Crystal; Space group; Case; Theory; Remark; Workfunction [eV]
SrCaZn; #62; (001) surface plane; r2SCAN; -; 2.59
RePt₂; #164; (011̄1) surface plane; r2SCAN+rVV10; -; 5.46
Sr₅Ge₃; #140; (112) surface plane, terminated by 2 Sr, with Sr beneath; r2SCAN; -; 2.33
Co3GeSi5; P-3m1; (0001) surface, no spin; r2SCAN; -; 4.90
Zr5Zn4Ga; P4/mmm; (110) surface, 6.5 Å film; PBEsol; -; 3.84
Ca₅Mg; #187; (112̄0) surface plane, 3.8 Å thin film; r2SCAN; -; 2.79
Ti₄AgZn; -; slab model of the (110) surface, thickness ≈ 8 Å, Cu substituted for the outermost Ag; HSEsol; doubtful: the cells may be in different spin or electronic states, so their differences needn't come from the stated change; 3.76
Sc₅Ru₄In; #123; (110) surface plane, 9.1 Å thin film; mBEEF; -; 4.03
Sc₃Hg₂C₂; #166; (0001) surface plane; r2SCAN; -; 3.50
BaPdAuIn2; P4/nmm; (001) surface, ending in Ba over In; r2SCAN; -; 1.77
Y₆Au₅Sn; #65; (010) surface plane, 7.6 Å thin film; HSE06; -; 3.33
Hf₅TiN₆; #12; (101̄) surface plane, Hf₅TiN₆-terminated, with Hf₅TiN₆ beneath; r2SCAN; -; 2.18
Hf₂TiTe₆; -; neutral Ti-on-Te antisite defect (next to 3 Hf) in a sheet, supercell size: 27 atoms; rev-vdW-DF2; doubtful; 4.68
Zr₃Au₂In; #123; (110) surface plane, 8.7 Å thin film; r2SCAN; -; 3.86
La₂RhBr₂; #164; (0001) surface plane; r2SCAN+D4; -; 4.76
Y2Rh3Ge; R-3m; (01-12) surface, ending in Y over 2 Rh; r2SCAN; -; 3.13
NaCu₄Sb₂; #166; (101̄1) surface plane, Cu-terminated, with Sb beneath; r2SCAN; -; 4.38
Na₂Ca₂N; #166; (0001) surface plane; r2SCAN; -; 2.83
TmHfN₂; #141; (100) surface plane; r2SCAN; -; 1.66
Ti₂Mo₆Al; #12; (100) surface plane, 12.1 Å thin film; v2-sregTM; -; 3.62
orthorhombic Co₂P; -; (001) surface plane, Co-terminated, with P beneath; r2SCAN; -; 4.72
CoPd₅SiB; #26; (110) surface plane; r2SCAN; -; 4.67
ZrMn₂; #194; (101̄0) surface plane; r2SCAN; -; 3.76
TaRhP; Pnma; (010) surface, 7.5 Å film; rev-vdW-DF2; -; 4.87